Task: estimate the r2SCAN meta-GGA result for the La 3d core level of LaY3In4 (Pmma) (reference: fcc lanthanum, in space group 225).
Answer: initial-state contribution to the core-level shift 0.01 eV

Q: What does r2SCAN meta-GGA give for orthorhombic BaAg<sub>3</sub>Ga (Fmm2, No. 42)?
A: The B<sub>0</sub> is 55 GPa.